Computed values

Compound; Space group; System; Functional; Remark; Result
Sn2Au4AgBa; R-3m; 119Sn Mössbauer spectroscopy; r2SCAN; -; "isomer shift (IS) at the Sn site relative to CaSnO3 or SnO2 2.22 mm/s; nuclear quadrupole splitting of Sn 0.03 mm/s"
Sn4Te3Se; Cmmm; -; r2SCAN + SOC; The undoped crystal's own electrons and holes change the coefficient by 10 μV/K or more up to 10¹⁹ per cm³ at 300 K, up to 10¹⁹ at 600 K and up to 10²⁰ at 900 K, and the second set's often at heavier doping and lower temperature too. Those values, of which some even have their sign reversed, hang on the overlap, and on giving electrons and holes the same relaxation time. r2SCAN can close a real gap. HSE06 gives these bands no gap; "undoped conductivity σ divided by scattering time τ at 300 K 2.8 ×10¹⁸ per Ω m s; undoped conductivity σ divided by scattering time τ at 600 K 5.2 ×10¹⁸ per Ω m s; undoped conductivity σ divided by scattering time τ at 900 K 10 ×10¹⁸ per Ω m s"
SnGeO4; Cmmm; 119Sn Mössbauer spectroscopy; r2SCAN; -; "isomer shift (IS) at the Sn site relative to CaSnO3 or SnO2 0.03 mm/s; nuclear quadrupole splitting of Sn 0.25 mm/s; main component V_zz of the EFG tensor at Sn -2.90 ×10²¹ V/m²; Sn quadrupolar asymmetry parameter η_Q 0.50"
LaPuH2I4; P-6m2; -; r2SCAN+rVV10; -; "1s orbital population per H atom (occupied states) 1.1; VBM-referenced center of mass of the occupied H 1s partial DOS -3.02 eV; 5p orbital population per I atom (occupied states) 5.1; VBM-referenced center of mass of the occupied I 5p partial DOS -2.61 eV"
Ba2GeTe2F2; P-4m2; -; r2SCAN; -; "unit-cell edge length a 4.500 Å; c-axis lattice parameter 10.15 Å"
AlGa2InSbAs3; Amm2; -; r2SCAN-L; -; cell volume per atom 25.9 Å3/atom
melilite-type CuBa2Ge2O7; -; -; r2SCAN; -; "% change in a per 1% change in cell volume 0.26; linear strain along c (%) per 1% increase in volume 0.49"
Al2SnBr8; C2/m; -; HSE06; -; calculated VBM–CBM gap 3.87 eV
stannite copper cobalt tin sulphide; -; -; r2SCAN; -; "vibrational free energy at 50 K 37 meV atom⁻¹; vibrational free energy at 100 K 34 meV atom⁻¹; vibrational free energy at 200 K 17 meV atom⁻¹; vibrational free energy at 298 K -11 meV atom⁻¹; vibrational free energy at 600 K -135 meV atom⁻¹; vibrational free energy at 1000 K -360 meV atom⁻¹"
Sr4ZnIn2; R-3m; -; r2SCAN; -; density of states at the Fermi level 0.79 per eV per atom
monoclinic AlGaO3; C2/m; -; r2SCANh; -; net spin moment 0.00 μB per atom
Pd6BiSb; Pmma; -; r2SCAN; -; N(E_F) with SOC 0.53 per eV per atom
MnGe2I6; P-31m; -; r2SCAN+U+rVV10; -; "closest Mn–I contact distance 2.93 Å; closest Ge–I contact distance 2.99 Å"
LiB6C; Amm2; at 600 K; r2SCAN; -; "size of cubic forces relative to harmonic forces in per cent for classical thermal motion 17; 4ph percentage of the scattering rate of heat-carrying modes 8; percentage of lattice thermal conductivity from wave-like tunnelling 5"
InNi8Y3; R3m; -; r2SCAN; -; "distance between nearest nickel atoms 2.48 Å; closest Y–Ni contact distance 2.85 Å; closest Ni–In contact distance 2.87 Å"
AgZr8; I4/mmm; -; r2SCAN; -; mass density 6.92 g/cc